Pm-3m RbAu(110) on I-42d CuGaSe2(110) by r²SCAN+rVV10 → work of separation 0.994 J/m², shortest distance across 2.44 Å, interface dipole -2.34 eV
film of orthorhombic ScGe(010) on tetragonal ZnSnP2(110) by r²SCAN+rVV10 (remark: this method failed a lab check: work of separation) → work of separation 1.64 J/m²
film of rhombohedral NiS(02-21) on orthorhombic CaAg(001) by r²SCAN+rVV10 → work of separation 2.27 J/m², shortest distance across 2.50 Å, contact potential 2.22 eV
film of tetragonal ThOTe(001) on cubic InP(100) by r²SCAN+rVV10 → work of separation 0.57 J/m², shortest distance across 3.07 Å, interface dipole -0.03 eV
P-3m1 Mg3Sb2(0001) on I-42m Cu2CdSnS4(001) by r²SCAN+rVV10 → work of separation 0.73 J/m², shortest distance across 2.52 Å, interface dipole -0.21 eV
R3m NiS(11-20) on Cmcm SnSe(010) by r²SCAN+rVV10 (remark: this method failed a lab check: work of separation) → work of separation 0.54 J/m²
film of rhombohedral Ba2NF(0001) on cubic CaF2(111) by r²SCAN+rVV10 → work of separation 0.77 J/m², shortest distance across 2.16 Å, interface dipole 0.72 eV
film of orthorhombic Ru4Si3(001) on cubic PbS(100) by r²SCAN+rVV10 (remark: this method failed a lab check: work of separation) → work of separation 1.68 J/m²